First-principles data

trigonal Co₁₅Ni₂Pd (P-31m); r2SCAN meta-GGA; volume of the conventional unit cell: 198.4 Å³; number of atoms in the cell: 18
LaCmCl6 (P-6); r2SCAN meta-GGA; unit cell volume (8 atoms): 207.2 Å³; volume per atom: 25.90 Å³
AlBAs2 (P3m1); CHGNet 0.3.0 (machine-learned potential); unit cell volume: 144.4 Å³; number of formula units Z: 2
rhombohedral MgHg₂Be₂Te₅ (R3m); r2SCAN meta-GGA; cell volume (hexagonal axes): 1793 Å³; number of atoms in the cell: 60
Cu2ZnIn2Se5 (Cm); r2SCAN+D3(BJ)-ATM; unit cell volume: 478.3 Å³; number of atoms in the cell: 20
triclinic SrRuF₆ (P-1); r2SCAN meta-GGA; cell volume V (Z = 1): 102.7 Å³
tetragonal Zr₄AuIn₃ (P4/mmm); r2SCAN+D3(BJ); unit-cell volume: 167.5 Å³; number of atoms in the cell: 8
HoAu3 (P21/m); DFT (PBE); cell volume V (16 atoms): 320.2 Å³